Calculated properties

Crystal	Symmetry	Theory	Result
Tl3ZnBr5	I4/mcm	r2SCAN+rVV10	electron eff. mass (ab plane) 0.68 mₑ; electron effective mass along the c axis 1.9 mₑ
dicalcium stannate	Pccn	r²SCAN	a-axis electron effective mass 0.38 mₑ; electron mass parallel to the b-axis 0.40 mₑ; electron effective mass along the c axis 0.56 mₑ
C15H14O2	P-1	r2SCAN+rVV10	me* at 4° from [10−1] 2.8 mₑ; electron mass parallel to the b-axis 18 mₑ
C37H28O4	I-4	r2SCAN+rVV10	electron eff. mass (ab plane) 12 mₑ; electron effective mass along the c axis 8.9 mₑ
C24H46Cl2P2Pt	P-1	r2SCAN+rVV10	effective electron mass at 7° to the b* axis 11 mₑ; conduction-band effective mass at 7° from the a axis 26 mₑ
GdNiO2	C2/m	r2SCAN+U	me* at 2° from c 2.8 mₑ; electron mass parallel to the b-axis 3.1 mₑ; electron effective mass m* along a direction tilted 2° from the reciprocal axis a* 5.4 mₑ
Cs2PtI4Br2	I4/mmm	r2SCAN+rVV10	electron eff. mass (ab plane) 0.34 mₑ; electron effective mass along the c axis 0.74 mₑ
CsLiUTe3	Cmcm	r2SCAN+rVV10	a-axis electron effective mass 1.6 mₑ; electron effective mass along the c axis 3.4 mₑ; electron mass parallel to the b-axis 12 mₑ
InPO4·2H2O	P21/c	r²SCAN	electron effective mass m* along a direction tilted 9° from the reciprocal axis a* 0.50 mₑ; electron mass parallel to the b-axis 0.51 mₑ; me* at 9° from c 0.53 mₑ
KTcBr5	P-1	r2SCAN+rVV10	electron effective mass along [10−1] 0.34 mₑ; me* at 18° from [101] 9.0 mₑ
potassium chlorate(V)	Pnma	r²SCAN	electron effective mass along the c axis 2.1 mₑ; electron mass parallel to the b-axis 2.9 mₑ; a-axis electron effective mass 12 mₑ
TcSbO2F8	P21/c	r2SCAN+rVV10	electron effective mass along the c axis 33 mₑ
GdFeO3-type SmTiO3	-	r2SCAN+U	electron effective mass along the c axis 1.8 mₑ; a-axis electron effective mass 3.4 mₑ; electron mass parallel to the b-axis 3.8 mₑ
caesium chlorate	R3m	r²SCAN	electron eff. mass (ab plane) 1.8 mₑ; electron effective mass along the c axis 1.3 mₑ
Ni2W(CN)8	I4/mcm	r²SCAN	electron eff. mass (ab plane) 3.3 mₑ; electron effective mass along the c axis 2.2 mₑ
ScB12H12	C2/c	r²SCAN	electron mass parallel to the b-axis 1.4 mₑ; a-axis electron effective mass 3.8 mₑ
RbTlPdBr4	Pmmm	r2SCAN+rVV10	electron mass parallel to the b-axis 0.56 mₑ; electron effective mass along the c axis 0.60 mₑ; a-axis electron effective mass 5.5 mₑ
smithsonite (zinc(II) carbonate)	R-3c	r²SCAN	electron eff. mass (ab plane) 0.59 mₑ; electron effective mass along the c axis 1.1 mₑ
KPbBrF2	Cmcm	r²SCAN	a-axis electron effective mass 0.83 mₑ; electron mass parallel to the b-axis 1.1 mₑ; electron effective mass along the c axis 1.3 mₑ
ZnW2O6	Cc	r2SCAN+U	me* at 6° from c 1.8 mₑ; electron mass parallel to the b-axis 2.1 mₑ; electron effective mass m* along a direction tilted 6° from the reciprocal axis a* 2.8 mₑ
α-dicobalt diphosphate	P21/c	r2SCAN+U	electron mass parallel to the b-axis 42 mₑ
AgAsO4	C2/c	r²SCAN	me* at 5° from [10−1] 3.1 mₑ; electron mass parallel to the b-axis 4.7 mₑ; me* at 2° from [101] 5.8 mₑ
Tl2PdF6	P-3m1	r²SCAN	electron eff. mass (ab plane) 5.1 mₑ; electron effective mass along the c axis 5.6 mₑ
Cs2LiRuH6	P-3m1	r²SCAN	electron eff. mass (ab plane) 7.5 mₑ; electron effective mass along the c axis 12 mₑ
C8H10CdK2N2	C2/c	r2SCAN+rVV10	electron mass parallel to the b-axis 1.7 mₑ; conduction-band effective mass at 5° from the normal to the (001) plane 6.6 mₑ; conduction-band effective mass at 5° from the a axis 7.8 mₑ
KMnCrSe3	P21/m	r²SCAN	electron mass parallel to the b-axis 3.4 mₑ; me* at 9° from c 8.4 mₑ
strontium sulphate	Cmcm	r²SCAN	a-axis electron effective mass 0.49 mₑ; electron effective mass along the c axis 0.51 mₑ; electron mass parallel to the b-axis 0.54 mₑ
Cu2ZrTeSeS	C2/m	r²SCAN	electron mass parallel to the b-axis 0.41 mₑ; electron effective mass m* along a direction tilted 3° from the reciprocal axis a* 1.2 mₑ; me* at 3° from c 2.6 mₑ
vanadium trifluoride oxide	Cm	r2SCAN+rVV10	me* at 5° from [101] 27 mₑ
KThBr5	Cmcm	r2SCAN+rVV10	electron effective mass along the c axis 12 mₑ
Fr2U3S8	C2/m	r2SCAN+rVV10	electron mass parallel to the b-axis 0.78 mₑ
neptunium(IV) bromide	C2/m	r2SCAN+rVV10	conduction-band effective mass at 11° from the a axis 3.5 mₑ; electron mass parallel to the b-axis 4.5 mₑ; conduction-band effective mass at 11° from the normal to the (001) plane 23 mₑ